DFT results

We ran rSCAN on alpha-Sn (remark: doubtful) and found that its density of states within about 0.2 eV of the Fermi energy is 0.029 states/eV per atom.
We ran PBEsol on tetragonal LaAgSb2 (P4/nmm, no. 129) (remark: doubtful) and found that its density of states within about 0.2 eV of the Fermi energy is 0.268 states/eV per atom.
We ran PBEsol on L12 LuAl3 and found that its density of states within about 0.2 eV of the Fermi energy is 0.317 states/eV per atom, its average Fermi velocity is 7.851 10⁵ m/s, its intraband plasma frequency ω_p (isotropic average) is 6.111 eV and its (ρλ)_avg over directions is 12.38 10⁻¹⁶ Ω m².
We ran TPSS on cubic Ti3AlB (Pm-3m, no. 221) and found that its density of states within about 0.2 eV of the Fermi energy is 0.591 states/eV per atom.